Simulation summary

Q: What does DFT-HSE06 give for NaCl-type CsI?
A: The theoretical minimum vertical gap between the valence and conduction bands is 4.99 eV, the theoretical Eg^SOC is 4.65 eV and the theoretical spin-orbit-corrected direct band-gap energy is 4.65 eV.
Measurements on CsI (CsCl type, Pm-3m) find a band gap of 6.1 eV (mostly low-temperature values). Measurements on CsI (Pm-3m) find a band gap of 6.4 eV (host lattice of activated phosphor).

Q: What does DFT-HSE06 give for Bi2ZnO4 [C2/m]?
A: The theoretical minimum vertical gap between the valence and conduction bands is 3.01 eV, the theoretical Eg^SOC is 2.71 eV and the theoretical spin-orbit-corrected direct band-gap energy is 2.80 eV.

Task: estimate the DFT-HSE06 result for BaFeRhO6 [P312, trigonal].
Answer: theoretical minimum vertical gap between the valence and conduction bands 1.77 eV

Q: What does DFT-r2SCAN give for FrLi3S2 [C2/m, monoclinic]?
A: The theoretical minimum vertical gap between the valence and conduction bands is 3.39 eV, the theoretical Eg^SOC is 3.37 eV and the theoretical spin-orbit-corrected direct band-gap energy is 3.37 eV.